DFT results

HSE06 + spin-orbit coupling run on kotoite-type cadmium orthoborate, p-type conduction finished: Seebeck coefficient α for a doping density of 1e+18/cm³ at 600 K = 664 uV/K, Seebeck coefficient α for a doping density of 1e+19/cm³ at 600 K = 466 uV/K, Seebeck coefficient α for a doping density of 1e+20/cm³ at 600 K = 273 uV/K, Seebeck coefficient α for a doping density of 1e+21/cm³ at 600 K = 116 uV/K
PET-OMAD-S (machine-learned potential) run on ZrPd₂Zn (space group P6₃/mmc) finished: bulk modulus B = 143 GPa
DFT (r2SCAN) run on AcPd₄Al (space group Cmmm) finished: interband contribution to ε_2 at 3 eV = 9.8, interband contribution to ε_2 at 5 eV = 5.7
r2SCAN+rVV10 with HSE06 band edges run on GaAlTe₃ (space group Cc), substitutional Si on the Al site, in the growth that favours it most finished: defect formation energy E^f for a mid-gap Fermi level = 0.80 eV
hybrid DFT (HSE06) run on Tl5GaF8 (space group F-43m) finished: calculated E_g^dir = 4.76 eV, calculated band gap in the presence of spin-orbit coupling = 4.51 eV, calculated minimum vertical band gap in the presence of SOC = 4.61 eV
DFT (PBEsol) run on Pd₂Ga₃ (space group P-3m1) finished: minimum optical phonon frequency ω_min at the Γ point (imaginary modes negative) = 100.1 1/cm
DFT (r2SCAN) run on chalcopyrite cadmium silicon arsenide finished: energy offset between the first and second valence bands = 0.21 eV
DFT (r2SCAN) run on Ca₃Ir (space group Pnma) finished: unscreened plasma frequency = 2.40 eV, square root of the mean-square Fermi velocity = 3.87 ×10⁵ m/s, ρ·λ = 34.7 ×10⁻¹⁶ Ω m², lowest free-carrier plasma energy = 2.26 eV, maximum plasma frequency = 2.56 eV, ρλ along the most favorable axis = 31.0 ×10⁻¹⁶ Ω m²